According to r2SCAN meta-GGA, B20 PtAl in P2_13 (at a temperature of 600 K) has a heat-carrier mean free path (median) of 16 nm, a median group velocity of heat-carrying phonons of 2.1 km s⁻¹ and a median phonon scattering time for heat-carrying modes of 7.9 ps.

At the r2SCAN meta-GGA level, SrZrTeO6 in P-31c (at a temperature of 300 K) shows a heat-carrier mean free path (median) of 24 nm, a median group velocity of heat-carrying phonons of 2.4 km s⁻¹ and a median phonon scattering time for heat-carrying modes of 9.5 ps.

According to r2SCAN+rVV10, CaYAgSe3 in P21/m (at 300 K) has a heat-carrier mean free path (median) of 22 nm, a median group velocity of heat-carrying phonons of 2.0 km s⁻¹ and a median phonon scattering time for heat-carrying modes of 11 ps.

At the r2SCAN meta-GGA level, Y2CuZnAs2O2 in P-4m2 (at 300 K) shows a heat-carrier mean free path (median) of 8.1 nm, a median group velocity of heat-carrying phonons of 2.5 km s⁻¹ and a median phonon scattering time for heat-carrying modes of 4.1 ps.

At the r2SCAN meta-GGA level, MgB4 in Pnma (at a temperature of 600 K) shows a heat-carrier mean free path (median) of 6.9 nm, a median group velocity of heat-carrying phonons of 5.9 km s⁻¹ and a median phonon scattering time for heat-carrying modes of 1.0 ps.

According to r2SCAN+rVV10, Mg2HgZnSe4 in I-42m (at 300 K) has a heat-carrier mean free path (median) of 20 nm, a median group velocity of heat-carrying phonons of 1.7 km s⁻¹ and a median phonon scattering time for heat-carrying modes of 16 ps.

According to r2SCAN meta-GGA, Ba3In2O6 in I4/mmm (at a temperature of 300 K) has a heat-carrier mean free path (median) of 12 nm, a median group velocity of heat-carrying phonons of 2.4 km s⁻¹ and a median phonon scattering time for heat-carrying modes of 5.2 ps.

According to r2SCAN+U, Ba2Ni3O8 in C2/m (at a temperature of 300 K) has a heat-carrier mean free path (median) of 44 nm, a median group velocity of heat-carrying phonons of 2.8 km s⁻¹ and a median phonon scattering time for heat-carrying modes of 15 ps.